| formula | space group | method | result |
|---|---|---|---|
| barium gold oxide (BaAu2O4) | #88 | r²SCAN | one-dimensional r.m.s. amplitude of vibration of barium atoms at 298 K 0.090 Å; one-dimensional r.m.s. amplitude of vibration of gold atoms at 298 K 0.071 Å; one-dimensional r.m.s. amplitude of vibration of oxygen atoms at 298 K 0.092 Å |
| ordered GaSb0.75As0.25 | #215 | r²SCAN+rVV10 | one-dimensional r.m.s. amplitude of vibration of gallium atoms at 298 K 0.103 Å; one-dimensional r.m.s. amplitude of vibration of antimony atoms at 298 K 0.095 Å; one-dimensional r.m.s. amplitude of vibration of arsenic atoms at 298 K 0.093 Å |